Computed values

We ran DFT (r2SCAN) on CsBa2(N3)5 (space group Pnma) and found that its principal EFG component Vzz at the Cs site is 5.67 ×10²¹ V/m², its Cs-site field-gradient asymmetry parameter is 0.17, its magnitude of the Cs quadrupole coupling constant is 0.470 MHz, its highest Cs NQR frequency is 0.100 MHz, its principal EFG component Vzz at the Ba site is 4.59 ×10²¹ V/m² and its Ba-site field-gradient asymmetry parameter is 0.61.

When RbLiHfO3 (space group Cmcm) is calculated with DFT (r2SCAN), the ΔE_hull is 18 meV atom⁻¹, the cohesion energy is 5.70 eV/atom, the calculated density is 6.23 g/cc and the formation energy per atom including spin-orbit coupling is -2.832 eV/atom.

When Sr3Mg2Cu2P4 (space group P-3m1) is calculated with DFT (r2SCAN), the maximum phonon frequency is 374 1/cm, the highest long-wavelength LO phonon frequency ωLO is 370 1/cm, the phonon band centre is 191 1/cm, the first-moment Debye temperature is 367 K, the largest phonon DOS gap is 0 1/cm and the ZPVE is 35.5 meV atom⁻¹.

When Hf3Zr2MnGaSb2 (space group Amm2) (spins alternating (001) planes) is calculated with hybrid DFT (HSE06), the calculated band gap is 0.00 eV.

When Sc4CNS2 (space group P2/m) is calculated with DFT (r2SCAN), the maximum ρλ over the transport axes is 23.0 ×10⁻¹⁶ Ω m².

When TiCoNi2 (space group P4/mmm) (+2% biaxial strain in the (001) plane) is calculated with EAM (force field), the mean atomic volume is 12.5 Å³/atom.

We ran DFT (r2SCAN) on Sr2Sn3O8 (space group P63mc) and found that its electron effective mass m* is 0.37 mₑ.

When Sc6PdIn2 (space group P-62m) is calculated with DFT (r2SCAN), the magnitude of the In quadrupole coupling constant is 349 MHz and the highest In NQR frequency is 58.1 MHz.

When H on N's site in Ta3N5 (space group Cmcm) (site 8f at 0 0.05 0.12, in equilibrium with the phases into which the crystal would decompose) is calculated with r2SCAN with HSE06 band edges (remark: further charges may be stable), the energy of defect formation with the Fermi level at the gap centre is 0.25 eV.

When C6H12MnN8O4 (space group P-1) is calculated with r2SCAN+rVV10, the electron effective mass m* is 1.90 mₑ.

When the interface of KTa0.75Nb0.25O3 with CaHf0.5Ti0.5O3, pseudomorphic on SrTiO3(001) is calculated with a dielectric-dependent hybrid + SOC (remark: this method failed a lab check: barrier for electrons), the CBO (CaHf0.5Ti0.5O3 relative to KTa0.75Nb0.25O3) is 1.390 eV.

When a (111) slab of Bi5Fe2O12 (space group C2/m) is calculated with DFT (r2SCAN), the vacuum work function is 4.86 eV.

We ran DFT (r2SCAN) on UAu4Ge2 (space group Cmmm) and found that its enthalpy of formation is -0.21 eV/atom.

We ran r2SCAN+U on Sr2FeTeO6 (space group P-1) and found that its Fe 3d orbital occupancy per atom is 6.2, its DOS-weighted average of E − E_VBM over occupied Fe 3d states is -3.51 eV, its Te 5s orbital occupancy per atom is 0.7, its DOS-weighted average of E − E_VBM over occupied Te 5s states is -10.91 eV, its Te 5p orbital occupancy per atom is 1.2 and its DOS-weighted average of E − E_VBM over occupied Te 5p states is -7.02 eV.

We ran DFT (r2SCAN) on β-trigermanium tetranitride (at 300 K) and found that its median free path ℓ of the phonons that carry heat is 89 nm, its median vg of heat-carrying phonons is 3.6 km/s and its median relaxation time of heat-carrying phonons is 25 ps.

We ran sX-LDA on BaMg2As2 (space group I4/mmm) and found that its calculated direct gap Eg,dir is 1.346 eV.

When Sc8Fe3Ru4 (space group Pm-3m) (u: 6.5, double counting: fixed, bands: r2scan, kelvin: 600) is calculated with r2SCAN+DMFT at 600 K with U = 6.5 eV and a fixed double counting, paramagnetic, the DMFT gap in the paramagnetic phase is 0.0 eV, the DFT+DMFT mass enhancement factor is 1.35, the DMFT-calculated electronic heat capacity coefficient per f.u. is 48.4 mJ/(mol K²), the max. long-lived local moment mz (DMFT, PM phase) is 0.54 μB and the largest DMFT instantaneous local moment m_inst along the spin quantisation axis is 1.68 μB.

We ran r2SCAN+rVV10 shifted to the HSE06 gap on Cs6Cd2O5 (space group Cm) and found that its n (λ = 589 nm, E at 42° to c) is 1.89, its n (E ∥ b, λ = 589 nm) is 2.01 and its n(589 nm) at 42° from the a axis is 2.04.

We ran r2SCAN+D3(BJ) on C8H18N2Te4 (space group C2/m) (at 0.5 GPa) (remark: without LO-TO splitting) and found that its maximum zone-center phonon frequency (no LO-TO splitting) is 3120 1/cm.

We ran r2SCAN with HSE06 band edges on magnesium on the yttrium site in La3YO6 (space group R-3) (site 3a at 0 0 0) and found that its ZPL position for electron capture by a center of charge 0 is 4.32 eV, its dFC (electron capture, initial charge state 0) is 1.22 eV, its mean phonon energy Eph for capture of an electron by the 0 charge state is 48 meV, its lower bound on the Huang–Rhys factor S for electron capture in charge state 0 is 25.5, its classical barrier for nonradiative electron capture in the 0 charge state is 1.96 eV and its Eem (radiative e⁻ capture, initial charge 0) is 3.09 eV.

When Ba4Cu3Au (space group Pmm2) is calculated with DFT (r2SCAN), the real permittivity ε′ at 633 nm is -5.9 and the ε2 at 633 nm is 11.

When Ba2GeSi (space group Amm2) is calculated with DFT (r2SCAN), the real permittivity ε′ at 633 nm is 8.5 and the ε2 at 633 nm is 11.

When YScAs2 (space group P4/mmm) is calculated with DFT (r2SCAN), the maximum ρλ over the transport axes is 88.6 ×10⁻¹⁶ Ω m².

When electrons in In2Se2S (space group C2/m) is calculated with HSE06 + SOC, the thermopower S with 1e+18 carriers/cm³ at 900 K is -475 μV/K, the thermopower S with 1e+19 carriers/cm³ at 900 K is -290 μV/K, the thermopower S with 1e+20 carriers/cm³ at 900 K is -171 μV/K and the thermopower S with 1e+21 carriers/cm³ at 900 K is -93 μV/K.